monoclinic SrCeMoN₄ (strontium cerium molybdenum nitride) (space group P2₁/m) / r2SCAN / electron effective mass along b: 13 mₑ / electron m* at 14° relative to the a axis: 19 mₑ
Mn2PtSe6 (space group C2/m) / r²SCAN+rVV10 / electron effective mass along b: 0.50 mₑ / electron m* at 4° relative to the a axis: 1.5 mₑ / electron effective mass me* at 4° from the (001) normal: 8.7 mₑ
monoclinic Rb₃ErSc₂Se₆ (rubidium erbium scandium selenide) (space group C2/m) / r²SCAN+rVV10 / electron effective mass along b: 0.57 mₑ / electron m* at 2° relative to the a axis: 0.58 mₑ / electron effective mass me* at 2° from the (001) normal: 0.94 mₑ
monoclinic Cs₂BaCo₂O₆ (cesium barium cobalt oxide) (space group C2/m) / r²SCAN+U / electron effective mass along b: 2.7 mₑ / effective mass of electrons along the crystallographic a axis: 44 mₑ
monoclinic Dy₃O₃Sb (space group C2/m) / r2SCAN / electron effective mass along a direction 4° from [101]: 1.6 mₑ / electron effective mass along b: 2.5 mₑ / electron effective mass along a direction 3° from [101̄]: 9.3 mₑ
triclinic C₂₄H₂₀N₆O₂ (space group P1̄) / r²SCAN+rVV10 / electron m* at 3° relative to the a axis: 4.2 mₑ / electron effective mass along a direction 11° from [011̄]: 8.0 mₑ / electron effective mass along a direction 21° from [011]: 18 mₑ
tetragonal InS (indium sulfide) (space group I4/mmm) / r2SCAN / mn* parallel to the (001) plane: 0.95 mₑ / electron effective mass along c: 0.15 mₑ; vs lab value: InS (orthorhombic, Pnnm): electron mass = 0.4 m_e
orthorhombic S₃Sb₄Se₃ (space group Pmc2₁) / r²SCAN+rVV10 / effective mass of electrons along the crystallographic a axis: 0.17 mₑ / electron effective mass along b: 0.87 mₑ / electron effective mass along c: 6.8 mₑ
orthorhombic CsCuCdS₂ (cesium copper cadmium sulfide) (space group Cmme) / r²SCAN+rVV10 / electron effective mass along b: 0.33 mₑ / effective mass of electrons along the crystallographic a axis: 0.41 mₑ / electron effective mass along c: 0.64 mₑ
triclinic C₉H₉NO₃ (space group P1̄) / r²SCAN+rVV10 / electron effective mass along a direction 11° from [011]: 1.7 mₑ / electron effective mass along a direction 6° from [111̄]: 6.2 mₑ / me* at 19° from the (100) plane normal: 13 mₑ
tetragonal Ag₃IrO₄ (silver iridium oxide) (space group P4₁22) / r2SCAN / mn* parallel to the (001) plane: 11 mₑ / electron effective mass along c: 1.5 mₑ
monoclinic RbCoRuCl₆ (rubidium cobalt ruthenium chloride) (space group C2) / r²SCAN+U+rVV10 / effective mass of electrons along the crystallographic a axis: 12 mₑ
monoclinic BaMo₂O₁₂P₂ (space group P2₁/c) / r2SCAN / electron m* at 31° relative to the a axis: 3.1 mₑ / electron effective mass me* at 31° from the (001) normal: 13 mₑ / electron effective mass along b: 28 mₑ
triclinic La₄Cu₆MgS₁₀ (lanthanum copper magnesium sulfide) (space group P1̄) / r2SCAN / electron effective mass along a direction 12° from [101̄]: 0.87 mₑ / effective mass of electrons (13° from the normal to the a–c plane): 1.8 mₑ / electron effective mass along a direction 16° from [101]: 2.3 mₑ
C3H12B5NO10 (space group P-1) / r²SCAN+rVV10 / electron effective mass along a direction 13° from [11̄1]: 0.77 mₑ / electron effective mass along a direction 4° from [111̄]: 0.98 mₑ / electron effective mass along a direction 8° from [011]: 1.2 mₑ
Rb3La2DySe6 (space group C2/m) / r²SCAN+rVV10 / electron effective mass along b: 0.57 mₑ / electron m* at 6° relative to the a axis: 0.59 mₑ / electron effective mass me* at 6° from the (001) normal: 0.69 mₑ